D0a TaNi3, [100] axis strained uniaxially by -2% | r²SCAN | longest distance from Ni to its first shell of neighbours: 2.713 Å | mean transverse strain: 0.593 %